[PBEsol] Fe4Pd3Ni (I4/mmm), -1.6% biaxial strain in the (001) plane: strain component in the direction normal to (001) = 1.685 %
[PBEsol] tetragonal TiCoNi2 (P4/mmm), (001) in-plane biaxial strain of -1%: strain component in the direction normal to (001) = 0.976 %